Formula; Case; Method; HSE06 Boltzmann-transport mean phonon thermal conductivity at 300 K with mass substitution on one element [W m⁻¹ K⁻¹]; Lattice thermal conductivity along the most conductive direction at 300 K from the Boltzmann transport equation (HSE06, atomic mass of one element changed) [W m⁻¹ K⁻¹]; Phonon thermal conductivity κph in the lowest-κ direction at 300 K, from the Boltzmann equation with the HSE06 hybrid functional and a modified mass for one element [W m⁻¹ K⁻¹]; Lattice thermal conductivity anisotropy ratio κ_max/κ_min at 300 K (BTE, HSE06, one element's mass changed); Mean lattice thermal conductivity κl at 300 K from HSE06 Boltzmann transport, with all elements monoisotopic and one assigned a different mass [W m⁻¹ K⁻¹]; Mean frequency-normalised phonon broadening at 300 K from HSE06 Boltzmann transport with one element's atomic mass artificially changed [%]
ilmenite-type zinc metagermanate; temperature: 300, mass of: Zn, mass: 24.3; Boltzmann equation in the hybrid HSE06, with Zn's mass set to 24.3; 11.70; 13.47; 8.17; 1.65; 11.87; 1.79